Within PET-OMat-S (machine-learned potential), InScTeSe (#6) (superlattice with a 2 + 2 repeat) is found to have a volume of 31.3 Å³/atom.